W2N (I41/amd); rev-vdW-DF2; volume of the unit cell: 145.1 Å³; number of formula units Z: 4; volume per atom: 12.09 Å³
layered perovskite Sr$_{2}$Nb$_{2}$O$_{7}$ (Cmc2$_{1}$); r²SCAN; unit-cell volume: 610.7 Å³; number of atoms in the cell: 44; volume per atom: 13.88 Å³
FePd (R$\bar{3}$m); GGA-PBEsol; cell volume V (hexagonal axes): 79.53 Å³; number of atoms in the cell: 6; volume per atom: 13.25 Å³
BaTe (Pm-3m); vdW-DF-cx; unit cell volume: 74.08 Å³; number of formula units Z: 1
RbF2 (I4/mmm); HSE06; unit cell volume (Z = 2): 118.0 Å³; volume per atom: 19.67 Å³
Nb$_{2}$C (P$\bar{3}$m1); HSE06; cell volume V (3 atoms): 41.70 Å³
AuAlSe$_{2}$ (C2/m); r²SCAN; cell volume: 183.2 Å³; number of formula units Z: 2
TaCu$_{2}$ (Fmmm); PET-OMat-S (machine-learned potential); cell volume V: 168.2 Å³; number of atoms in the cell: 12
TlTaO3 (R3m); r²SCAN; cell volume V (hexagonal axes, 60 atoms): 905.4 Å³; volume per atom: 15.09 Å³
Pd$_{2}$PtGe$_{2}$ (Cmc2$_{1}$); r²SCAN; volume of the conventional unit cell: 317.3 Å³; number of formula units Z: 4; volume per atom: 15.86 Å³
NaC6Sb3 (P-3m1); r²SCAN; cell volume: 349.4 Å³; number of formula units Z: 2
Ti5Mg3 (Cmmm); PET-OMAD-S (machine-learned potential); volume of the conventional unit cell: 285.5 Å³; number of formula units Z: 2; volume per atom: 17.85 Å³
Sc$_{4}$Au$_{2}$ZnGa (R$\bar{3}$m); r²SCAN; cell volume (hexagonal axes, 24 atoms): 458.9 Å³; volume per atom: 19.12 Å³
NiInSn (I4/mmm); r2SCAN+rVV10; volume of the conventional unit cell (Z = 4): 229.2 Å³
LaNi$_{4}$Ga$_{6}$ (P$\bar{6}$m2); SevenNet-0 (machine-learned potential); volume of the conventional unit cell: 169.4 Å³; number of formula units Z: 1
Li$_{2}$PbMgS$_{4}$ (Pmn2$_{1}$); r²SCAN; volume of the conventional unit cell: 366.4 Å³; number of formula units Z: 2; volume per atom: 22.90 Å³
Mn2NiAl3 (P4/mmm); GGA-PBEsol; volume of the conventional unit cell: 74.07 Å³; number of formula units Z: 1
KRbAgRhF$_{6}$ (F$\bar{4}$3m); r2SCAN+D3(BJ); unit cell volume (40 atoms): 636.1 Å³; volume per atom: 15.90 Å³
TlCdRhBr$_{6}$ (P312); PET-MAD-S 1.6 (machine-learned potential); cell volume V: 298.3 Å³; number of formula units Z: 1
C$_{6}$H$_{3}$ClF$_{3}$NO (P2$_{1}$/c); r2SCAN+rVV10; unit cell volume: 676.8 Å³; number of atoms in the cell: 60
Pt$_{6}$SiGe$_{3}$ (C2/m); r²SCAN; volume of the conventional unit cell: 317.0 Å³; number of formula units Z: 2; volume per atom: 15.85 Å³
BaBiSb (C2/c); GGA-PBEsol; unit cell volume: 400.8 Å³; number of formula units Z: 4
TaVSi2As2 (P4mm); GGA-PBEsol; unit-cell volume (Z = 1): 89.47 Å³
Ga$_{2}$B$_{2}$N$_{3}$As (Pmm2); rVV10; conventional cell volume (Z = 1): 118.5 Å³; volume per atom: 14.81 Å³